Formula; Space group; Functional; Result
monoclinic InAlB2N4; Pm, No. 6; PBEsol; "lowest zone-centre optic mode frequency (negative when imaginary) 143.4 cm^-1; average ε∞ 5.927; average linear thermal expansion coefficient at 300 K 4.859 ×10⁻⁶ K⁻¹; heat-capacity-weighted average of the mode Grüneisen parameters at 300 K 1.281; molar heat capacity at constant pressure and 300 K 116.08 J/(mol K); S at 298.15 K 84.16 J/(mol K)"
orthorhombic Au3TaSe2Te2; Cmm2, No. 35; PET-OMAD-S (machine-learned potential); "lowest zone-centre optic mode frequency (negative when imaginary) 30.28 cm^-1; average linear thermal expansion coefficient at 300 K 6.364 ×10⁻⁶ K⁻¹; heat-capacity-weighted average of the mode Grüneisen parameters at 300 K 0.402; molar heat capacity at constant pressure and 300 K 193.68 J/(mol K); S at 298.15 K 367.68 J/(mol K)"
tetragonal HfTiN2O; I4mm, No. 107; r2SCAN; "lowest zone-centre optic mode frequency (negative when imaginary) 179.9 cm^-1; average linear thermal expansion coefficient at 300 K 1.453 ×10⁻⁶ K⁻¹; heat-capacity-weighted average of the mode Grüneisen parameters at 300 K 0.391; molar heat capacity at constant pressure and 300 K 90.80 J/(mol K); S at 298.15 K 91.85 J/(mol K)"
orthorhombic SrYAgSe3; Cmcm, No. 63; PBEsol; "lowest zone-centre optic mode frequency (negative when imaginary) 39.97 cm^-1; average linear thermal expansion coefficient at 300 K 17.14 ×10⁻⁶ K⁻¹; heat-capacity-weighted average of the mode Grüneisen parameters at 300 K 1.585; molar heat capacity at constant pressure and 300 K 148.50 J/(mol K); S at 298.15 K 249.00 J/(mol K)"